Simulation summary

| Crystal | Space group | Case | Method | Remark | Result |
|---|---|---|---|---|---|
| hexagonal CaNi₂Al₉ | P6/mmm, No. 191 | - | DFT-r2SCAN | - | colour CIELAB (L*) 85; colour CIELAB (a*) -3; colour CIELAB (b*) 1; colour CIELAB (C*) 4 |
| tetragonal NbNiRhGa | I4̄m2, No. 119 | - | DFT-r2SCAN | - | mean Bader charge (Nb) 1.24 e; mean Bader charge (Ni) -0.32 e; mean Bader charge (Rh) -1.01 e; mean Bader charge (Ga) 0.09 e |
| triclinic K₂Zn(NH₂)₄ | P1̄, No. 2 | - | DFT-r2SCAN | - | elastic constant (C11) 29.8 GPa; elastic constant (C12) 14.0 GPa; elastic constant (C13) 10.1 GPa; elastic constant (C22) 41.0 GPa; elastic constant (C23) 14.0 GPa; elastic constant (C33) 23.0 GPa |
| tetragonal Mg₂CuAlTe₄ | I4̄2m, No. 121 | - | DFT-PBEsol | without LO-TO splitting | highest zone-center phonon 300 cm-1 |
| KAcSnBr6 | P42nm | - | r2SCAN+rVV10 | - | field gradient Vzz (K) 0.42 ×10²¹ V/m²; field gradient's asymmetry (K) 0.18; quadrupole coupling size (K) 0.611 MHz; highest NQR line (K) 0.307 MHz; field gradient Vzz (Ac) 9.20 ×10²¹ V/m²; field gradient's asymmetry (Ac) 0.75 |
| hexagonal CsTbS₂ | P6₃/mmc, No. 194 | - | r2SCAN+rVV10 | - | hole mass (in the ab plane) 0.88 m_e; hole mass (along c) 10 m_e |
| NaCeO(AsO4) | C2/c | - | DFT-r2SCAN | - | field gradient Vzz (Na) -1.48 ×10²¹ V/m²; field gradient's asymmetry (Na) 0.75; quadrupole coupling size (Na) 3.71 MHz; highest NQR line (Na) 2.02 MHz; field gradient Vzz (Ce) -15.4 ×10²¹ V/m²; field gradient's asymmetry (Ce) 0.14 |
| orthorhombic Au₄SnSb₃ | Imm2, No. 44 | - | DFT-r2SCAN | - | resistivity times mean free path along worst axis 15.4 ×10⁻¹⁶ Ω m² |
| monoclinic Sn₅GeSi₄ | Cm, No. 8 | Ge_Si⁰ (next to 4 Sn), simulation box of 30 atoms | SOGGA | - | computed widest gap near the Fermi level 0.258 eV; computed gap between filled and empty levels 0.258 eV |
| orthorhombic HoPS | Pnma, No. 62 | evaluated at temperature T = 600 K | DFT-r2SCAN | - | median speed (heat carriers along the worst direction) 1.9 km/s; median lifetime (heat carriers along the worst direction) 10 ps |
| orthorhombic Ag₃VO₄ | Pmn2₁, No. 31 | - | DFT-r2SCAN | - | electrons per atom (filled shells, Ag 4d) 9.8; band centre from the valence band top (filled shells, Ag 4d) -2.38 eV; electrons per atom (filled shells, V 3d) 3.0; band centre from the valence band top (filled shells, V 3d) -4.16 eV; electrons per atom (filled shells, O 2p) 4.9; band centre from the valence band top (filled shells, O 2p) -3.65 eV |
| cubic Zr₃AgN | Pm3̄m, No. 221 | - | DFT-r2SCAN | - | reflectance (450 nm) 51 %; reflectance (550 nm) 50 %; reflectance (633 nm) 50 %; reflectance (650 nm) 51 % |
| monoclinic NaSmCoWO₆ | P2₁, No. 4 | - | r2SCAN+U | - | elastic constant (C44) 69.0 GPa; elastic constant (C55) 65.8 GPa; elastic constant (C66) 66.1 GPa; elastic constant (C15) 4.8 GPa; elastic constant (C25) -2.7 GPa; elastic constant (C35) 8.4 GPa |
| Ga(IO3)3 | P63 | interstitial O | DD-RSH-CAM | - | transition level above valence band (+2/+1) 2.49 eV; transition level below conduction band (+2/+1) 3.80 eV; transition level above valence band (+1/0) 2.79 eV; transition level below conduction band (+1/0) 3.50 eV; transition level above valence band (0/-2) 3.51 eV; transition level below conduction band (0/-2) 2.78 eV |
| monoclinic NH₄NaLi₂(SO₄)₂ | C2, No. 5 | - | DFT-HSE06 | - | computed least direct gap 7.24 eV; computed band gap with spin-orbit coupling 7.16 eV |
| rhombohedral Tb₇CoI₁₂ | R3̄, No. 148 | - | r2SCAN+rVV10 | - | formation energy -1.42 eV/atom |